DFT results

Within r²SCAN, Ca2RhZn3Ge4 [P-4m2] is found to have a density of states at the Fermi level of 0.36 per eV per atom.
Within r²SCAN, LaZn2AsN [Cmcm] is found to have a density of states at the Fermi level of 0.14 per eV per atom.
Ag6ZnIn [R-3] was studied in r²SCAN, where its density of states at the Fermi level equals 0.32 per eV per atom.
V4ZnAlN2 [P-6m2] was studied in r²SCAN, where its density of states at the Fermi level equals 0.40 per eV per atom.